With r²SCAN, we obtain for triclinic RbTcO3 (P-1) an energy of formation of -1.78 eV/atom. Calculations on VAu (I41/amd) with r²SCAN yield an energy of formation of -0.08 eV/atom. Calculations on tetragonal PdB (I4_1/amd) with GGA-PBEsol yield an energy of formation of -0.04 eV/atom. Calculations on monoclinic LaBiO2Se (P2_1/m) with MACE-MPA-0 (machine-learned potential) yield an energy of formation of -2.14 eV/atom. Calculations on cubic Mo6GaGe (Pm-3) with GGA-PBEsol yield an energy of formation of -0.21 eV/atom. Calculations on tetragonal AgHg2BSe4 (I-4) with r2SCANh yield an energy of formation of -0.21 eV/atom. With r²SCAN, we obtain for trigonal AgCu2Sc3TeSe5 (P31m) an energy of formation of -1.17 eV/atom. Calculations on orthorhombic ordered BeSe0.5S0.5 (Pmn2_1) with r2SCAN+rVV10 yield an energy of formation of -1.08 eV/atom.